Q: What does r2SCAN meta-GGA give for the (01-15) surface of delafossite CuTaN2 (space group R-3m) (ending in half a plane of Cu over TaN2, from the bulk band edges)?
A: The surface ionisation energy is 4.57 eV.

Q: What does HSE06 hybrid DFT give for the (100) face of β-B4Gd2O9 (terminated by half a layer of B, with O beneath, from the bulk band edges)?
A: The surface ionisation energy is 7.33 eV.

Q: What does HSE06 hybrid DFT give for the (10-14) face of rhombohedral AgF3Mg (space group R-3c, no. 167) (F-terminated, with AgMgF beneath, from the bulk band edges)?
A: The surface ionisation energy is 8.12 eV.

Q: What does rev-vdW-DF2 give for the (010) surface of AgH3NBr (space group P21/m) (11.8 Å film)?
A: The surface ionisation energy is 5.35 eV.